Computed values

- AlCaGaSr in F-43m: HSEsol volume of the unit cell 428.9 Å³, number of formula units Z 4
- In2GaSb3 in P3m1: SevenNet-0 (machine-learned potential) volume of the conventional unit cell 206.3 Å³, number of atoms in the cell 6
- N5Nb3Ti2 in R-3m: MACE-MPA-0 (machine-learned potential) volume of the conventional unit cell (hexagonal axes) 310.5 Å³, number of atoms in the cell 30
- CoFe4NiPd2 in R3m: MACE-MPA-0 (machine-learned potential) cell volume V (hexagonal axes, Z = 3) 312.0 Å³
- Ca2Sn3Zn in P1: HSE unit-cell volume (Z = 1) 159.1 Å³
- CNNaO in R3m: r²SCAN unit cell volume (hexagonal axes, Z = 3) 165.8 Å³
- PtSSe in C2/m: rev-vdW-DF2 unit cell volume (Z = 4) 232.6 Å³
- NbTaC2 in P4/mmm: AM05 cell volume V 43.79 Å³, number of formula units Z 1
- CInLuTi2 in P4/mmm: SOGGA volume of the unit cell 83.12 Å³, number of atoms in the cell 5
- BaMg2Sn in Pnma: r²SCAN conventional cell volume (Z = 4) 491.0 Å³
- As5In6Sb in P3m1: GGA-PBEsol unit cell volume 350.9 Å³, number of atoms in the cell 12
- CSSc2 in P3m1: MACE-MPA-0 (machine-learned potential) cell volume (Z = 1) 76.92 Å³, volume per atom 19.23 Å³
- KIrS2 in R3m: PET-OMat-S (machine-learned potential) conventional cell volume (hexagonal axes) 247.1 Å³, number of formula units Z 3
- InNb3O8 in P-1: r²SCAN+rVV10 unit-cell volume (24 atoms) 370.3 Å³
- CaPd2 in Imma: HSE cell volume (12 atoms) 244.4 Å³
- Cl6PbSn in Pmma: rVV10 unit cell volume 464.5 Å³, number of formula units Z 2
- AgCuSn in I4/mmm: GGA-PBE unit cell volume (Z = 4) 227.9 Å³
- Pb2Sn4Se3Te3 in P2/m: GGA-PBEsol conventional cell volume (12 atoms) 352.4 Å³
- chalcostibite CuSbS2 in Pnma: r²SCAN+D4 unit cell volume (16 atoms) 329.0 Å³
- MgSiSr in P4/nmm: GGA-PBEsol volume of the unit cell 151.1 Å³, number of formula units Z 2
- Ga2Hg2Sr in P4/nmm: r²SCAN unit cell volume 238.0 Å³, number of atoms in the cell 10
- rhombohedral graphite (C) in R-3m: vdW-DF-C09 volume of the unit cell (hexagonal axes, 6 atoms) 51.13 Å³
- cubic perovskite BaCrO3 in Pm-3m: PET-OMat-S (machine-learned potential) (remark: not the ground state) unit cell volume 63.16 Å³, number of formula units Z 1
- GeO8Ti3 in P2: GGA-PBEsol unit-cell volume 118.6 Å³, number of atoms in the cell 12
- Fe4RuTi5 in P4/mmm: MACE-MPA-0 (machine-learned potential) volume of the conventional unit cell 132.7 Å³, number of atoms in the cell 10
- CuNi2Sr2 in R-3m: r²SCAN+rVV10 unit cell volume (hexagonal axes, 15 atoms) 386.8 Å³
- GeTi in R-3m: DFT-LDA cell volume V (hexagonal axes, 12 atoms) 213.7 Å³
- PbS3Ti in P4mm: SevenNet-0 (machine-learned potential) volume of the conventional unit cell 123.3 Å³, number of atoms in the cell 5, volume per atom 24.66 Å³
- BeMgP4Si2 in I-4: r²SCAN cell volume V (Z = 2) 299.5 Å³, volume per atom 18.72 Å³
- Co5CuGe3 in P63/mcm: r²SCAN cell volume V (Z = 2) 208.1 Å³
- Hf2S3Se in P3m1: DFT-LDA volume of the unit cell (6 atoms) 127.4 Å³
- bcc Ti: revTPSS unit cell volume 33.12 Å³, number of atoms in the cell 2, volume per atom 16.56 Å³